Computed values

Compound  Space group  Functional  Result
tetragonal sodium magnesium aluminum sulfide (NaMg2AlS4)  I-42m, No. 121  r²SCAN+D3(BJ)  volume of the unit cell (Z = 2) 356.0 Å³
tetragonal Br2CsF  P4/mmm, No. 123  HSE06+D3  cell volume V 128.5 Å³; number of formula units Z 1